r2SCAN+U and HSE06 predicts that Sr3LaCr2Mo2O12 in Pm (remark: has imaginary modes) has a high-frequency relative permittivity of 6.14, a refractive index n of 2.48, an optical anisotropy Δn of 0.090, a reflectance R (hν < Eg) of 0.181, an electronic polarisability of 36.7 Å³ per formula unit and a highest polar LO phonon frequency of 804 cm^-1.
HSE06 predicts that Al2 B2 Na2 O7 in P3̄1c, No. 163 has a high-frequency relative permittivity of 2.34, a refractive index n of 1.53, an optical anisotropy Δn of 0.079, a reflectance R (hν < Eg) of 0.044 and an electronic polarisability of 11.3 Å³ per formula unit.
r2SCAN+U and HSE06 predicts that Mn1 O8 Sc2 Te1 in Cmmm, No. 65 has a high-frequency relative permittivity of 4.81, an ionic dielectric constant ε_ion of 12.1, a refractive index n of 2.19, an optical anisotropy Δn of 0.397, a reflectance R (hν < Eg) of 0.140 and an electronic polarisability of 18.0 Å³ per formula unit.
HSE06 gives As2 O9 Te2 in Cc, No. 9 a high-frequency relative permittivity of 3.79, a refractive index n of 1.95, an optical anisotropy Δn of 0.145, a reflectance R (hν < Eg) of 0.103 and an electronic polarisability of 21.6 Å³ per formula unit.